DFT results

- Ca2P2S6 in P2_1/c, #14: r2SCAN+rVV10 unit cell volume 433.6 Å³, number of formula units Z 2
- MnFe2Zn4 in R-3m, #166: GAM cell volume V (hexagonal axes, Z = 3) 300.2 Å³, volume per atom 14.30 Å³
- Ta3Co2PtSn3 in Imm2, #44: r2SCAN meta-GGA volume of the conventional unit cell 329.8 Å³, number of atoms in the cell 18
- NiRu3Al3 in Cm, #8: DFT (PBE) volume of the unit cell 188.0 Å³, number of formula units Z 2
- Pd2PtAu in P4/mmm, #123: optB86b-vdW cell volume V (4 atoms) 62.49 Å³
- rock-salt SrS: mBEEF volume of the unit cell 224.5 Å³, number of formula units Z 4, volume per atom 28.06 Å³
- NbRu2Ir in Fm-3m, #225: SevenNet-0 (machine-learned potential) unit-cell volume 237.9 Å³, number of formula units Z 4
- LaGeAl in P-6m2, #187: HSE06 hybrid DFT volume of the conventional unit cell 70.29 Å³, number of formula units Z 1
- wolframite-type InNbO4: SevenNet-0 (machine-learned potential) unit cell volume (Z = 2) 151.6 Å³, volume per atom 12.64 Å³
- RhPtCuAl3 in Pmmm, #47: DFT (PBEsol) unit-cell volume (Z = 1) 95.54 Å³
- Eu2Ni3Al5 in Ibam, #72: PBE+U unit cell volume 720.4 Å³, number of formula units Z 4
- Ag2PbSnTe4 in I-4: PET-OMAD-S (machine-learned potential) cell volume V 571.7 Å³, number of atoms in the cell 16